Calculated properties

With r²SCAN with HSE06 band edges, we obtain for oxygen-site nitrogen in Al3Sr3Ge2SbO14 (P321, #150) (Wyckoff site 6g, x = 0.16, y = 0.7, z = 0.33) a luminescence band width at room temperature for capture of an electron by the defect with charge 0 of 0.74 eV. With r²SCAN with HSE06 band edges, we obtain for nitrogen-site carbon in Ca5Si2N6 (C2/m, #12) (4i position, fractional coordinates 0.36, 0, 0.07) a luminescence band width at room temperature for capture of an electron by the defect with charge 0 of 0.58 eV. Calculations on zinc-site iron in wurtzite ZnS (P63mc, #186) with DFT-HSE06 yield a luminescence band width at room temperature for capture of an electron by the defect with charge +1 of 0.34 eV. With r²SCAN with HSE06 band edges, we obtain for oxygen-site sulfur in orthorhombic WO3 (Pbcn, #60) (8d site (0.22, 0.49, 0.01)) (remark: further charges may be stable) an emission FWHM at room temperature for hole capture in charge state 0 of 0.63 eV. With r²SCAN+rVV10 with HSE06 band edges, we obtain for an antimony vacancy in MgCaSrSbAs (Cmc21, #36) a luminescence band width at room temperature for capture of an electron by the defect with charge +2 of 0.31 eV. With r²SCAN with HSE06 band edges, we obtain for calcium-site gadolinium in double perovskite WCa3O6 (Wyckoff 4e, x = 0.23, y = 0.06, z = 0.74) (remark: further charges may be stable) an emission FWHM at room temperature for hole capture in charge state 0 of 0.67 eV. With r²SCAN+rVV10 with HSE06 band edges, we obtain for oxygen-site fluorine in PtO2N2 (R-3m, #166) a luminescence band width at room temperature for capture of an electron by the defect with charge +1 of 0.43 eV. Calculations on a hydrogen interstitial defect in WLu2O6 (P2/c, #13) with r²SCAN with HSE06 band edges yield an emission FWHM at room temperature for hole capture in charge state 0 of 0.65 eV. With r²SCAN with HSE06 band edges, we obtain for antisite barium on the palladium sublattice in PdBaTeO6 (P312, #149) (remark: further charges may be stable) a luminescence band width at room temperature for capture of an electron by the defect with charge -1 of 0.55 eV. With DFT-HSE06, we obtain for an arsenic self-interstitial in CuAu-ordered Ga0.5Al0.5As (P-4m2, #115) a luminescence band width at room temperature for capture of an electron by the defect with charge 0 of 0.27 eV. With r²SCAN with HSE06 band edges, we obtain for calcium-site lithium in CaZnC2O6 (R-3, #148) (remark: further charges may be stable) a luminescence band width at room temperature for capture of an electron by the defect with charge 0 of 0.85 eV. With r²SCAN with HSE06 band edges, we obtain for phosphorus-site silicon in SnZnP14 (Pnma, #62) (8d site (0.02, 0.58, 0.85)) a luminescence band width at room temperature for capture of an electron by the defect with charge 0 of 0.38 eV. With r²SCAN with HSE06 band edges, we obtain for a magnesium vacancy in Mg3SrSiN4 (I41/a, #88) (16f (0.02, 0.41, 0.56)) a luminescence band width at room temperature for capture of an electron by the defect with charge -1 of 0.55 eV. Calculations on holmium-site zirconium in CuHoS2 (Pnma, #62) with r²SCAN with HSE06 band edges (remark: further charges may be stable) yield an emission FWHM at room temperature for hole capture in charge state 0 of 0.28 eV. With r²SCAN with HSE06 band edges, we obtain for a magnesium vacancy in olivine-type Mg2GeS4 (direct coordinates 0.23 0.25 0.5, Wyckoff symbol 4c) (remark: further charges may be stable) a luminescence band width at room temperature for capture of an electron by the defect with charge -1 of 0.40 eV. Calculations on nitrogen-site sulfur in Ba3P6O6N8 (P-3, #147) (Wyckoff site 6g, x = 0.02, y = 0.33, z = 0.4) with r²SCAN with HSE06 band edges yield an emission FWHM at room temperature for hole capture in charge state -1 of 0.78 eV. With r²SCAN with HSE06 band edges, we obtain for an oxygen vacancy in Al2Ca3O6 (I4/mmm, #139) (Wyckoff site 8g, x = 0, y = 0.5, z = 0.08) an emission FWHM at room temperature for hole capture in charge state +1 of 0.81 eV. With r²SCAN with HSE06 band edges, we obtain for Al on Mg's site in alpha-Mg2V2O7 (P21/c) (site 4e at 0.15 0.12 0.46) (remark: further charges may be stable) an emission FWHM at room temperature for hole capture in charge state 0 of 0.46 eV. With r²SCAN with HSE06 band edges, we obtain for indium-site zirconium in In2CaF8 (C2/m, #12) (remark: further charges may be stable) an emission FWHM at room temperature for hole capture in charge state 0 of 0.90 eV. Calculations on a phosphorus vacancy in BaGe2P2 (P42mc, #105) with r²SCAN with HSE06 band edges yield a luminescence band width at room temperature for capture of an electron by the defect with charge +1 of 0.25 eV. Calculations on oxygen-site nitrogen in BeSeO3·H2O (P212121, #19) (on the 4a site, fractional coordinates 0.09, 0.09, 0.08) with r²SCAN with HSE06 band edges yield a luminescence band width at room temperature for capture of an electron by the defect with charge 0 of 0.99 eV. Calculations on gallium-site silicon in VGaO4 (C2/m, #12) with r²SCAN with HSE06 band edges (remark: further charges may be stable) yield an emission FWHM at room temperature for hole capture in charge state 0 of 0.63 eV. Calculations on selenium-site chlorine in Ga7Se10 (R32, #155) (9d site (0.59, 0, 0)) with r²SCAN+rVV10 with HSE06 band edges (remark: further charges may be stable) yield an emission FWHM at room temperature for hole capture in charge state -1 of 0.45 eV. With r²SCAN with HSE06 band edges, we obtain for Ge on Be's site in BeCdGe2P4 (I-4) (remark: further charges may be stable) an emission FWHM at room temperature for hole capture in charge state +1 of 0.30 eV.